First-principles data

1. NiAs-type BiRh, (10-10) facet: DFT (PBE) surface energy 0.74 J/m²
2. scheelite-type NaO4Re, (001) facet, 8.7 Å film: r2SCAN meta-GGA surface energy 0.24 J/m²
3. La3Ni2B2N3 in I4/mmm, (100) surface, 7.4 Å film: PET-OMat-S (machine-learned potential) surface energy 1.22 J/m²
4. CaGeSi in No. 160, (11-20) facet, 7.8 Å film: MACE-MPA-0 (machine-learned potential) surface energy 0.88 J/m²
5. tetragonal scheelite BiO4V, (001) facet, 11.6 Å film: LDA+U surface energy 0.73 J/m²
6. BaSSe in No. 9, (010) facet, 4.9 Å film: r2SCAN meta-GGA (remark: doubtful: it includes the strain energy of another functional's geometry) surface energy 0.43 J/m²
7. AlAs, (110) facet, 4.0 Å film: r2SCAN meta-GGA surface energy 0.69 J/m²
8. Ir2ZnZr2 in No. 71, (001) facet: r2SCAN meta-GGA surface energy 1.98 J/m²
9. AuBaLa4Pt4 in No. 63, (010) facet: r²SCAN+rVV10 surface energy 0.41 J/m²
10. tetragonal Bi2Pd, (100) facet, 5.0 Å film: PET-OMat-S (machine-learned potential) surface energy 0.51 J/m²
11. delafossite AgO2Sc in No. 166, (01-12) facet: r²SCAN+rVV10 surface energy 1.03 J/m²
12. purple gold (Al2Au), (110) facet: DFT (PBE) surface energy 1.14 J/m²
13. YScInN3 in Imm2, (010) surface, 7.1 Å film: r²SCAN+D3(BJ)-ATM surface energy 1.27 J/m²
14. Au2ZnZr in No. 225, (110) facet: r2SCAN meta-GGA surface energy 1.39 J/m²
15. Pt2Si2Sr in No. 129, (001) facet: r2SCAN meta-GGA surface energy 1.15 J/m²
16. rock-salt TiN in Fm-3m, (110) surface, 5.9 Å film: MEAM (force field) surface energy 3.22 J/m²
17. Ag10CdSb in No. 12, (001) facet: r2SCAN meta-GGA surface energy 0.27 J/m²
18. Si6VW2 in No. 71, (001) facet, 9.5 Å film: DFT (PBE) (remark: doubtful: it includes the strain energy of another functional's geometry) surface energy 2.80 J/m²
19. LaRu3C in Pm-3m, (110) surface: r2SCAN meta-GGA surface energy 1.85 J/m²
20. MoNb in No. 221, (110) facet, 13.7 Å film: RPBE (remark: doubtful: it includes the strain energy of another functional's geometry) surface energy 2.52 J/m²
21. AsO25Ta9 in No. 82, (121) facet: r2SCAN meta-GGA (remark: may be polar) surface energy 1.48 J/m²
22. La3Mg3Ni2Al in P-62m, (10-11) surface, no spin: r2SCAN meta-GGA surface energy 0.88 J/m²
23. C2NbSi in No. 186, (11-20) facet, 4.8 Å film: DFT (PBEsol) surface energy 1.85 J/m²
24. CoCuAl2 in P4/mmm, (110) surface, 4.0 Å film: DFT (PBE) (remark: doubtful: it includes the strain energy of another functional's geometry) surface energy 1.55 J/m²
25. GaPt in No. 198, (210) facet: r2SCAN meta-GGA surface energy 1.30 J/m²
26. CuScSn in No. 186, (0001) facet: r2SCAN meta-GGA surface energy 1.55 J/m²
27. rock salt SeSn, (001) facet, 6.0 Å film: DFT (PBE) surface energy 0.08 J/m²
28. tetragonal LaC2 in I4/mmm, (001) surface, 13.1 Å film: DFT (PBE) surface energy 0.78 J/m²
29. Cs2I4Yb in No. 139, (114) facet: r²SCAN+rVV10 (remark: perhaps lowered by a distortion) surface energy 0.33 J/m²
30. B6Ni12Tb in No. 166, (12-32) facet, no spin: r2SCAN meta-GGA surface energy 2.31 J/m²
31. zinc blende AlP, (110) facet, 7.8 Å film: DFT-LDA (remark: doubtful: it includes the strain energy of another functional's geometry) surface energy 1.06 J/m²
32. NZr in No. 194, (10-10) facet, 11.0 Å film: PET-OMAD-S (machine-learned potential) surface energy 2.14 J/m²